Computed values

At the PBEsol level, Zr2Ni3Si4 (space group Cmce, No. 64) shows a unit cell volume (Z = 4) of 481.3 Å³.
According to Tersoff (force field), Si7Ge9 (space group P3m1, No. 156) has a conventional cell volume of 343.0 Å³ and a number of formula units Z of 1.
At the MACE-MPA-0 (machine-learned potential) level, Nb3Mo3CN5 (space group P3m1) (remark: doubtful: it relaxed to a cell whose proportions differ from the given one's by over 8%) shows a unit cell volume (Z = 1) of 129.8 Å³ and a volume per atom of 10.81 Å³.
According to LDA, rocksalt calcium selenide has a conventional cell volume of 194.2 Å³ and a number of atoms in the cell of 8.